{"formula": "hcp Al", "xc": "DFT (r2SCAN)", "incompressibility [GPa]": 89, "measured": "Al (Fm-3m): bulk modulus 75 GPa (adiabatic)"}
{"formula": "La7SbAs5", "sg": "Cmcm", "xc": "r²SCAN+rVV10", "V/N [Å³ per atom]": 31.1}
{"formula": "LiMo2O3(PO4)2", "sg": "P21/m, no. 11", "xc": "r²SCAN+U", "E_f [eV per atom]": -2.26}
{"formula": "Ag2Cr2O7", "sg": "P-1, no. 2", "xc": "r²SCAN+rVV10", "shear modulus [GPa]": 18, "Young's modulus [GPa]": 47}
{"formula": "hexagonal perovskite BaNiO3", "case": "-2% biaxial strain in the (0001) plane", "xc": "hybrid DFT (HSE06)", "theoretical electronic band gap [eV]": 3.16}
{"formula": "SrYNi2P2", "sg": "P-3m1, no. 164", "xc": "DFT (r2SCAN)", "incompressibility [GPa]": 105}
{"formula": "RbFeRuCl6", "sg": "C2, no. 5", "xc": "r²SCAN+U+rVV10", "density-of-states mass of conduction electrons [m_e]": 5.1, "CB effective density of states at 300 K [per cm³]": 2.9e+20, "energy separation to the next conduction band of the same spin [eV]": 1.52, "E_CBM(opposite spin) − E_CBM [eV]": 1.38, "effective mass of holes [m_e]": 9.9, "hole DOS mass mdh [m_e]": 7.9}
{"formula": "Ba2CaAlSi2", "sg": "Ibam, no. 72", "xc": "DFT (r2SCAN)", "density [g/cm^3]": 3.68}
{"formula": "Ba2CaWO6", "sg": "I4/m, no. 87", "case": "O-site vacancy, site 4e at 0 0 0.27", "xc": "r²SCAN with HSE06 band edges", "remark": "further charges may be stable", "zero-phonon line for hole capture in charge state +1 [eV]": 3.47, "lattice relaxation energy for hole capture by the +1 charge state [eV]": 0.89, "average vibrational quantum for hole capture by a center of charge +1 [meV]": 84, "lower limit on the Huang–Rhys factor for hole capture by a center of charge +1": 10.7, "classical nonradiative hole-trapping barrier (defect charge +1 before capture) [eV]": 1.86, "emission maximum assuming radiative hole capture by a center of charge +1 [eV]": 2.58}
{"formula": "ErSI", "sg": "Pmmn", "xc": "r²SCAN+rVV10 shifted to the HSE06 gap", "static index of refraction (electronic only)": 2.18, "ε_inf": 4.76, "index of refraction at 589 nm": 2.29, "Δn (long-wavelength limit)": 0.094, "birefringence at 589 nm": 0.120, "Abbe number": 15}
{"formula": "Ba3YPd2O9", "sg": "P-3m1", "xc": "DFT (r2SCAN)", "V/N [Å³ per atom]": 14.1}
{"formula": "YV2Fe10", "sg": "Immm, no. 71", "xc": "DFT (r2SCAN)", "saturation magnetisation μ_0M_s [T]": 1.32, "degree of spin polarisation at the Fermi energy [%]": -24, "measured": "YV2Fe10 (ThMn12 type, I4/mmm): saturation moment per atom 1.242 μB (4.2 K)"}
{"formula": "AgHg2ScSe4", "sg": "I-42m, no. 121", "case": "on the lattice of AgHg2AlSe4", "xc": "GW (G₀W₀@HSE06)", "theoretical electronic band gap [eV]": 1.74}
{"formula": "LiEuF3", "sg": "Pm-3m", "xc": "r²SCAN shifted to the HSE06 gap", "threshold energy for direct absorption of 10 per micrometer [eV]": 4.89, "α_direct at λ = 589 nm [per μm]": 0.00, "theoretical maximum power conversion efficiency of a 0.5 μm thick solar cell from direct absorption [%]": 1.1}
{"formula": "CrCu3", "sg": "I4/mmm", "case": "on the lattice of CrAu3", "xc": "hybrid DFT (HSE06)", "net magnetization [μB per atom]": 0.00}
{"formula": "As4Se2S3", "sg": "C2/c", "xc": "r²SCAN+rVV10", "electron effective mass [m_e]": 0.65}
{"formula": "RbMo2PoO8", "sg": "C2/c", "xc": "DFT (r2SCAN)", "theoretical E_CBM − E_VBM in the gapped spin channel [eV]": 2.75}
{"formula": "Cs2Cu2P6O18·8H2O", "sg": "P-1, no. 2", "xc": "DFT (r2SCAN)", "net magnetization [μB per atom]": 0.02}
{"formula": "(100) BaPt5Si surface", "sg": "P4/mmm, no. 123", "xc": "DFT (PBEsol)", "surface energy per unit area [J/m2]": 0.53}
{"formula": "NiPd2Zn", "sg": "Fm-3m, no. 225", "xc": "DFT (r2SCAN)", "net magnetization [μB per atom]": 0.23}
{"formula": "BaCdSn2O6", "sg": "R32, no. 155", "xc": "DFT (PBEsol)", "lowest Γ-point phonon frequency excluding acoustic modes (imaginary reported as negative) [cm-1]": -99.21}
{"formula": "(0001) Pd3NiSb8 surface", "sg": "R-3, no. 148", "case": "7.4 Å film", "xc": "DFT (r2SCAN)", "workfunction [eV]": 4.64}
{"formula": "PuAm2O6", "sg": "P-3m1, no. 164", "xc": "r²SCAN+U", "product of resistivity and electron mean free path along the least favourable axis [×10⁻¹⁶ Ω m²]": 57.7, "charge-current spin polarization Pj [%]": 100}
{"formula": "K2MgSnSe4", "sg": "I-42m", "xc": "r²SCAN+rVV10", "linear pressure coefficient of Eg [meV/GPa]": 44.0, "theoretical volumetric deformation potential of the energy gap [eV]": -1.14, "theoretical dE_g^dir/d ln V [eV]": -1.28, "bulk modulus (K) [GPa]": 25.8}
{"formula": "(102) tetragonal AgInSe2 surface", "case": "top layer AgInSe2, then AgInSe2", "xc": "r²SCAN+rVV10", "isotropic surface stress f (tensile positive) [N/m]": 0.4}
{"formula": "Ra3CdNb2O9", "sg": "P-3m1", "xc": "DFT (r2SCAN)", "principal component of the electric field gradient at the cadmium site [×10²¹ V/m²]": -1.88, "EFG asymmetry parameter η at the Cd site": 0.00, "principal component of the electric field gradient at the niobium site [×10²¹ V/m²]": 1.20, "EFG asymmetry parameter η at the Nb site": 0.00, "size of the Nb NMR quadrupolar coupling CQ [MHz]": 9.28, "highest nuclear quadrupole resonance frequency of niobium [MHz]": 1.55}
{"formula": "steedeite (NaMn2H2Si3BO11)", "xc": "r²SCAN+U", "electron effective mass [m_e]": 0.48}
{"formula": "ScHf2Zn6", "sg": "P6/mmm, no. 191", "xc": "DFT (r2SCAN)", "smallest zinc–zinc separation d_min [angstrom]": 2.46, "shortest Hf–Zn distance [angstrom]": 2.93, "shortest Sc–Zn distance [angstrom]": 2.94}
{"formula": "Mn3Ag0.75Cu0.25N", "sg": "Pm-3m, no. 221", "case": "randomly substituted solid solution", "xc": "DFT (r2SCAN)", "mean magnitude of ms(Mn) inside atomic spheres [μB]": 3.27, "mean magnitude of ms(N) inside atomic spheres [μB]": 0.07}
{"formula": "Y4RuZn3", "sg": "Pmmm, no. 47", "xc": "DFT (r2SCAN)", "number of 4d electrons per yttrium atom in filled states": 2.4, "yttrium 4d band centre (filled states only, Fermi level at zero) [eV]": -1.77, "number of 4d electrons per ruthenium atom in filled states": 7.5, "ruthenium 4d band centre (filled states only, Fermi level at zero) [eV]": -1.73, "number of 3d electrons per zinc atom in filled states": 9.9, "zinc 3d band centre (filled states only, Fermi level at zero) [eV]": -7.22}
{"formula": "LaY2Ni", "sg": "P4/mmm, no. 123", "xc": "DFT (r2SCAN)", "V/N [Å³ per atom]": 27.2}
{"formula": "Sc3Mg3PdGe2", "sg": "P-62m, no. 189", "xc": "DFT (r2SCAN)", "size of the Mg NMR quadrupolar coupling CQ [MHz]": 4.57, "highest nuclear quadrupole resonance frequency of magnesium [MHz]": 1.30, "principal component of the electric field gradient at the palladium site [×10²¹ V/m²]": 6.33, "EFG asymmetry parameter η at the Pd site": 0.00, "size of the Pd NMR quadrupolar coupling CQ [MHz]": 101, "highest nuclear quadrupole resonance frequency of palladium [MHz]": 30.3}